{"formula": "1L-MoTe₂/Ru (112̄0) interface", "xc": "r²SCAN+rVV10 with HSE06 band edges", "remark": "this method failed a lab check: a barrier's change between two contacts, against spectra", "electron barrier [eV]": 0.719, "hole barrier [eV]": 0.657}
{"formula": "Au on GaAs(001)", "experiment": "Au on GaAs: Schottky barrier for electrons 0.9 eV (single crystal, (110) face, n-type, clean surface, internal photoemission), Schottky barrier for holes 0.5 eV (p-type)", "xc": "r²SCAN with HSE06 band edges", "remark": "this method failed a lab check: a barrier's change between two contacts on one III–V crystal; this method failed a lab check: a barrier's change between two nitrides or other such compounds on Si or Ge", "electron barrier [eV]": 0.756, "hole barrier [eV]": 0.469}
{"formula": "Pt₂Ge/GaN (101̄0)", "xc": "r²SCAN with HSE06 band edges", "remark": "this method failed its lab check", "electron barrier [eV]": 1.32, "hole barrier [eV]": 1.83}
{"formula": "HfSn/GaP (001)", "xc": "r²SCAN with HSE06 band edges", "remark": "this method failed its lab check", "electron barrier [eV]": 0.95, "hole barrier [eV]": 1.28}
{"formula": "ScAs/InAlAs₂ (001)", "xc": "r²SCAN with HSE06 band edges", "remark": "this method failed a lab check: a barrier's change between two contacts on one III–V crystal; this method failed a lab check: a barrier's change between two nitrides or other such compounds on Si or Ge", "electron barrier [eV]": 0.77, "hole barrier [eV]": 0.59}
{"formula": "tetragonal Ga₂AsP (100) [zincblende (110)] with an orthorhombic CuTe (001) overlayer, coincidence cell 2", "xc": "r²SCAN+rVV10 with HSE06 band edges", "remark": "this method failed a lab check: a barrier's change between two metals on one substrate", "electron barrier [eV]": 1.56, "hole barrier [eV]": 0.204}
{"formula": "Er₃Si₅/CdS (0001)", "xc": "r²SCAN with HSE06 band edges", "remark": "this method failed a lab check: a barrier's change between two contacts on one III–V crystal; this method failed a lab check: a barrier's change between two nitrides or other such compounds on Si or Ge; 4f levels left out", "electron barrier [eV]": 0.467, "hole barrier [eV]": 1.70}
{"formula": "tetragonal LaOCl (001) with a cubic Ta (100) overlayer, coincidence cell 2", "xc": "r²SCAN+rVV10 with HSE06 band edges", "remark": "this method failed a lab check: a barrier's change between two metals on one substrate", "electron barrier [eV]": 0.971, "hole barrier [eV]": 4.63}
{"formula": "amorphous Si1O0.8N0.8 on InGaP2", "xc": "r²SCAN with hybrid band edges", "remark": "a learned potential made the glass; this method failed its lab check", "electron barrier [eV]": 2.979, "hole barrier [eV]": 1.707}
{"formula": "Fm-3m Pt(111) on R-3m B6As(10-11), fit 2", "xc": "r²SCAN+rVV10 with HSE06 band edges", "remark": "this method failed a lab check: a barrier's change between two metals on one substrate", "electron barrier [eV]": 1.96, "hole barrier [eV]": 1.43}
{"formula": "Pd (111)/LiNbO₃ (112̄0) (lithium niobate type)", "xc": "r²SCAN+rVV10 with HSE06 band edges", "electron barrier [eV]": 1.37}
{"formula": "Ti3Cu4 on InAlP2(001)", "xc": "r²SCAN with HSE06 band edges", "remark": "this method failed its lab check", "electron barrier [eV]": 0.95, "hole barrier [eV]": 1.29}